{"formula": "Ba3Ge2B6O16 (011) surface", "sg": "P-1, #2", "case": "top layer O, then O and B", "xc": "r2SCAN", "energy of filled surface states above the top of the valence band [eV]": 0.24, "mean of the two principal surface stresses (tension positive) [N/m]": 0.5}
{"formula": "Ba2Ta2O7", "sg": "Cmcm", "case": "(010) surface, ending in 2 O over Ba", "xc": "r2SCAN", "energy of filled surface states above the top of the valence band [eV]": 0.16, "mean of the two principal surface stresses (tension positive) [N/m]": 0.8}
{"formula": "m-hafnia (11-1) surface", "case": "top layer O, then O and O", "xc": "r2SCAN", "energy of filled surface states above the top of the valence band [eV]": 0.39, "mean of the two principal surface stresses (tension positive) [N/m]": 3.3}
{"formula": "C5H6O6U (011) surface", "sg": "P2_1/c, #14", "case": "top layer half a plane of O, then H", "xc": "r2SCAN+rVV10", "energy of filled surface states above the top of the valence band [eV]": 1.25, "mean of the two principal surface stresses (tension positive) [N/m]": 0.0}
{"formula": "BaCuScS3", "sg": "Cmcm", "case": "(011) surface, ending in Cu over 2 S", "xc": "r2SCAN", "energy of filled surface states above the top of the valence band [eV]": 0.46, "mean of the two principal surface stresses (tension positive) [N/m]": 0.9}
{"formula": "NiTiO3", "sg": "R3c", "case": "(11-20) surface, ending in O over O and O", "xc": "r2SCAN+U", "energy of filled surface states above the top of the valence band [eV]": 0.40, "mean of the two principal surface stresses (tension positive) [N/m]": 0.7}
{"formula": "Ba5Co5O14", "sg": "C2", "case": "(100) surface, ending in Ba2CoO2 over O", "xc": "r2SCAN+U", "energy of filled surface states above the top of the valence band [eV]": 0.29, "mean of the two principal surface stresses (tension positive) [N/m]": 0.9}